Computed values

compound & space group & functional & remark & result \\
\hline
cubic Laves phase SrAl$_2$ & - & r²SCAN & - & volume of the conventional unit cell (24 atoms) 563.2 Å³ \\
InSnSe & R-3m & r²SCAN+rVV10 & - & unit-cell volume (hexagonal axes, Z = 6) 568.6 Å³ \\
V$_6$InSn & Pm$\bar{3}$, cubic & r²SCAN & - & conventional cell volume (8 atoms) 120.8 Å³ \\
Gd2GeBr2 & P-3m1 & r²SCAN+rVV10 & - & volume of the conventional unit cell 147.6 Å³; number of formula units Z 1 \\
FeTe & P6$_3$/mmc, hexagonal & MACE-MPA-0 (machine-learned potential) & not the ground state; doubtful: it relaxed to a cell whose proportions differ from the given one's by over 8% & cell volume V 73.98 Å³; number of atoms in the cell 4; volume per atom 18.50 Å³ \\
TiZn2Sb & P4/mmm & DFT-LDA & - & volume of the conventional unit cell 64.22 Å³; number of atoms in the cell 4 \\
VZr$_2$TiN$_4$ & Cmmm, orthorhombic & r²SCAN & doubtful & cell volume 175.3 Å³; number of formula units Z 2 \\
Cd$_2$HgZnSe$_3$S & Pmm2, orthorhombic & r²SCAN & - & cell volume 211.1 Å³; number of atoms in the cell 8 \\